DFT results

LDA predicts that monoclinic AsCuMgPY (Cm) has a unit cell volume (20 atoms) of 375.4 Å³.

GGA-PBEsol predicts that monoclinic AlB2NSb2 (Cm) has a conventional cell volume of 188.1 Å³ and a number of atoms in the cell of 12.

r2SCAN+rVV10 predicts that orthorhombic F5KTe (Pbcm) has a unit cell volume (Z = 4) of 460.0 Å³.

r2SCAN+rVV10 predicts that orthorhombic CsGeHgK (Pbcm) has a unit-cell volume of 576.6 Å³ and a number of formula units Z of 4.

GGA-PBEsol gives tetragonal BrCl5In2Mg2 (I4/mmm) a volume of the unit cell of 493.1 Å³, a number of formula units Z of 2 and a volume per atom of 24.65 Å³.

r²SCAN gives rhombohedral CoCsP2S2Zr3 (R-3m) a unit-cell volume (hexagonal axes) of 1086 Å³ and a number of formula units Z of 6.

LDA predicts that KNbO3 (Pm-3m) has a unit cell volume of 61.73 Å³, a number of atoms in the cell of 5 and a volume per atom of 12.35 Å³.

SevenNet-l3i5 (machine-learned potential) predicts that hexagonal CSb2Ti6 (P-62m) has a conventional cell volume of 146.9 Å³ and a number of formula units Z of 1.

SevenNet-l3i5 (machine-learned potential) predicts that tetragonal Al4Ga4Mg5 (I4/m) has a cell volume V (Z = 2) of 504.5 Å³ and a volume per atom of 19.40 Å³.

GGA-PBEsol predicts that Ca2PdAl3 (P63/mmc) has a volume of the conventional unit cell of 236.6 Å³ and a number of atoms in the cell of 12.

GGA-PBEsol gives orthorhombic Ni5PtSi3 (Amm2) a volume of the conventional unit cell (18 atoms) of 207.7 Å³.

r²SCAN gives monoclinic BeCdSe2 (Cm) a conventional cell volume (Z = 4) of 357.0 Å³ and a volume per atom of 22.31 Å³.